First-principles data

## rhombohedral AlBiF6 (space group R-3)
r²SCAN results
unit-cell volume (hexagonal axes): 332.4 Å³
number of formula units Z: 3

## AlCNb2 MAX phase (space group P63/mmc)
r²SCAN results
unit-cell volume (8 atoms): 116.2 Å³
volume per atom: 14.52 Å³

## trigonal CNbTa (space group P3m1)
r²SCAN results
unit-cell volume (Z = 1): 41.88 Å³

## tetragonal Al2IrMg (space group P42/mnm)
PBE results
unit-cell volume (Z = 4): 292.2 Å³

## trigonal AlMgSn2Y (space group P3m1)
HSE03 results
unit-cell volume: 130.8 Å³
number of formula units Z: 1

## tetragonal Cd8Ge7P16Ru (space group I-4)
r²SCANh results
unit-cell volume: 1421 Å³
number of atoms in the cell: 64
volume per atom: 22.20 Å³

## rhombohedral F3Nb2O3 (space group R-3m)
r²SCAN results
unit-cell volume (hexagonal axes): 374.2 Å³
number of atoms in the cell: 24

## monoclinic As2BIn7P6 (space group Pm)
PBE results
unit-cell volume: 405.3 Å³
number of formula units Z: 1

## orthorhombic Ca2O4Sn (space group Pbam)
r²SCAN results
unit-cell volume (Z = 2): 182.3 Å³

## monoclinic CdCuO6Se2 (space group P21/c)
r²SCAN0 results
unit-cell volume (Z = 4): 563.6 Å³

## C14 Be2Fe (space group P63/mmc)
PBEsol results
unit-cell volume (12 atoms): 99.61 Å³
volume per atom: 8.301 Å³

## SrInP (space group P3m1)
PBEsol results
unit-cell volume (3 atoms): 82.80 Å³
volume per atom: 27.60 Å³

## alpha-Al2O3
WC results
unit-cell volume (hexagonal axes, Z = 6): 258.8 Å³

## WC-type CrC (space group P-6m2)
PBE results
unit-cell volume (Z = 1): 16.56 Å³

## InAl2P3 (space group Imm2)
PET-OMAD-S (machine-learned potential) results
unit-cell volume: 263.3 Å³
number of formula units Z: 2
volume per atom: 21.94 Å³

## monoclinic Cd5MgTe6 (space group Pm)
MACE-MPA-0 (machine-learned potential) results
unit-cell volume (Z = 1): 438.0 Å³

## rhombohedral Au3Bi2CsRb2 (space group R-3m)
r²SCAN results
unit-cell volume (hexagonal axes, Z = 3): 852.2 Å³

## triclinic Sb4SeTe5 (space group P1)
LDA results
unit-cell volume: 304.0 Å³
number of formula units Z: 1

## RuCu2Al3 (space group P-3m1)
PET-MAD-S 1.6 (machine-learned potential) results
unit-cell volume: 77.77 Å³
number of atoms in the cell: 6

## TaNi2 (space group I4/mmm)
PBEsol results
unit-cell volume (6 atoms): 76.62 Å³

## monoclinic AsIn4N2P (space group Cm)
PBEsol results
unit-cell volume (Z = 2): 330.9 Å³

## Sn3S2Se4 (space group P-3m1)
LDA results
unit-cell volume: 214.6 Å³
number of formula units Z: 1

## EuPdSi3 (space group Cmmm)
PBE+U results
unit-cell volume (Z = 4): 388.0 Å³

## tetragonal GaNdSb2 (space group I-42d)
r²SCAN results
unit-cell volume: 858.9 Å³
number of atoms in the cell: 32

## rhombohedral Mo4S7Te (space group R3m)
rev-vdW-DF2 results
unit-cell volume (hexagonal axes, 36 atoms): 683.4 Å³
volume per atom: 18.98 Å³

## La2ScAlO6 (space group I4/m)
PBEsol results
unit-cell volume: 237.0 Å³
number of atoms in the cell: 20

## triclinic Cl8Cu2NaTe (space group P-1)
r²SCAN+U+rVV10 results
unit-cell volume (Z = 1): 291.8 Å³
volume per atom: 24.32 Å³

## cubic GeMg2
PBE results
unit-cell volume: 264.5 Å³
number of atoms in the cell: 12

## monoclinic GeLi2MgO4 (space group P2/c)
r²SCAN results
unit-cell volume (16 atoms): 136.8 Å³

## CdI2-type Cl2V (space group P-3m1)
MACE-MPA-0 (a learned potential that was trained on PBE), at its own relaxed structure and not DFT's results
unit-cell volume (Z = 1): 73.80 Å³

## YGaN2 (space group P4/mmm)
PET-OMat-S (machine-learned potential) results
unit-cell volume: 51.39 Å³
number of atoms in the cell: 4

## hexagonal GaSn2Ti6 (space group P-62m)
r²SCAN results
unit-cell volume (Z = 1): 163.8 Å³
volume per atom: 18.20 Å³